FeN3Ra [Cmcm, orthorhombic]
functional: r2SCAN meta-GGA
hole mass (along a): 2.0 m_e
hole mass (along c): 2.8 m_e
hole mass (along b): 41 m_e

Au2F8Pt [P-1, triclinic]
functional: r2SCAN+rVV10
hole mass (at 11° from [01−1]): 4.9 m_e
hole mass (at 4° from a): 5.7 m_e

C16H8F2N2O2 [P21/c, monoclinic]
functional: r2SCAN+rVV10
hole mass (along a): 2.6 m_e
hole mass (along b): 3.9 m_e

NiRb2S4W [Fddd, orthorhombic]
functional: r2SCAN+rVV10
hole mass (along c): 1.6 m_e
hole mass (along a): 2.3 m_e
hole mass (along b): 3.7 m_e

GaK2NaP2 [Ibam, orthorhombic]
functional: r2SCAN+rVV10
hole mass (along a): 1.1 m_e
hole mass (along c): 1.7 m_e
hole mass (along b): 14 m_e

GeLi8O6 [P63cm, hexagonal]
functional: r2SCAN meta-GGA
hole mass (in the ab plane): 5.0 m_e
hole mass (along c): 20 m_e

I2K4S [I4/mmm, tetragonal]
functional: r2SCAN+rVV10
hole mass (in the ab plane): 1.1 m_e

orthorhombic LaO3Y [Pnma, orthorhombic]
functional: r2SCAN meta-GGA
hole mass (along c): 2.6 m_e
hole mass (along a): 3.3 m_e
hole mass (along b): 3.5 m_e

TlSc3(BO3)4 [R32]
functional: r2SCAN meta-GGA
hole mass (in the ab plane): 5.0 m_e
hole mass (along c): 7.1 m_e

AgAl2Cl8Rb [P-3, trigonal]
functional: r2SCAN+rVV10
hole mass (in the ab plane): 6.1 m_e
hole mass (along c): 15 m_e

CuNdOSe [P4/nmm, tetragonal]
functional: r2SCAN meta-GGA
hole mass (in the ab plane): 0.70 m_e
hole mass (along c): 3.8 m_e

C13H23BrO [P21, monoclinic]
functional: r2SCAN+rVV10
hole mass (along b): 15 m_e
hole mass (at 9° from a): 38 m_e